Q: What does DFT (PBE) give for ordered Hg0.5Zn0.5Te (R3m, no. 160)?
A: The volume of the unit cell (hexagonal axes, 12 atoms) is 397.8 Å³ and the volume per atom is 33.15 Å³.

Q: What does PET-OMAD-S (machine-learned potential) give for ZrCu2In (Fm-3m, no. 225)?
A: The volume of the unit cell is 255.2 Å³ and the number of atoms in the cell is 16.